compound & symmetry & method & remark & result \\
\hline
Ca2TiNbO6 & P21/c & r2SCAN+rVV10 & - & unit cell volume (Z = 2) 232.4 Å³; volume per atom 11.62 Å³ \\
CuLaBaS2Te & Cmcm & PBEsol+D3 & - & unit cell volume (24 atoms) 664.0 Å³; volume per atom 27.67 Å³ \\
Hf4PbSr3Ge4O20 & C2 & r2SCAN & - & unit cell volume (64 atoms) 898.6 Å³ \\
scheelite-type NaO4I & I41/a & PET-MAD-S 1.6 (machine-learned potential) & - & conventional cell volume 334.5 Å³; number of atoms in the cell 24 \\
La3Y3InGa2Ge3 & C2 & r2SCAN+rVV10+SOC & - & unit-cell volume (24 atoms) 622.3 Å³ \\
GaNi3Ca2As4 & P-4m2 & r2SCAN & - & cell volume V (10 atoms) 170.8 Å³ \\
Pt2ZrGa & P63/mmc & PBE & - & conventional cell volume (Z = 2) 140.6 Å³ \\
Ta2ZrC & Cmmm & r2SCAN & - & cell volume V 130.1 Å³; number of atoms in the cell 8 \\
Ti11O18 & P1 & r2SCAN+U & - & volume of the unit cell (Z = 1) 317.8 Å³ \\
CuPd2Ni3 & P4/mmm & r2SCAN & - & unit cell volume 73.50 Å³; number of formula units Z 1 \\
SbCNS3F6 & P-1 & r2SCAN+rVV10 & - & unit cell volume (24 atoms) 367.0 Å³ \\
InPt2U2 & P4/mbm & PET-OMat-S (machine-learned potential) & not the ground state & cell volume 221.0 Å³; number of atoms in the cell 10 \\
CB4Cl6O & R3m & r2SCAN+D4 & - & unit cell volume (hexagonal axes, 36 atoms) 773.7 Å³ \\
RuCoNi & I4mm & PET-OMat-S (machine-learned potential) & - & cell volume 70.67 Å³; number of formula units Z 2 \\
CrTiN & P4/nmm & PBEsol & - & conventional cell volume 60.67 Å³; number of formula units Z 2; volume per atom 10.11 Å³ \\
MnCuCoNi5 & Pmmm & SevenNet-0 (machine-learned potential) & - & cell volume V (8 atoms) 88.78 Å³; volume per atom 11.10 Å³ \\
ScLiSb & P4/nmm & r2SCAN+rVV10 & - & volume of the unit cell 124.4 Å³; number of formula units Z 2; volume per atom 20.73 Å³ \\
ZnNiRuZr & F-43m & BEEF-vdW & - & unit cell volume (16 atoms) 242.8 Å³; volume per atom 15.18 Å³ \\
MgBa4S5 & R-3m & mBEEF & - & volume of the conventional unit cell (hexagonal axes, 30 atoms) 895.6 Å³ \\
RhTi2 & Cmcm & PBEsol & - & unit-cell volume (Z = 4) 178.3 Å³ \\
olivine-type ScLiGeO4 & - & r2SCAN & - & unit cell volume (Z = 4) 316.7 Å³ \\
zinc-blende CdSe & F-43m & PW91 & - & unit cell volume 236.2 Å³; number of formula units Z 4; volume per atom 29.53 Å³ \\
IrFeSc & Imma & r2SCAN & - & cell volume V (Z = 4) 187.8 Å³; volume per atom 15.65 Å³ \\
Mo2WV2 & R-3m & r2SCAN+SOC & - & unit cell volume (hexagonal axes) 219.9 Å³; number of formula units Z 3 \\